DFT results

yttrium gallium garnet (Ga5O12Y3) | r²SCANh | theoretical energy gap: 5.22 eV [experimental value: band gap 6.6 eV (garnet, 298 K)]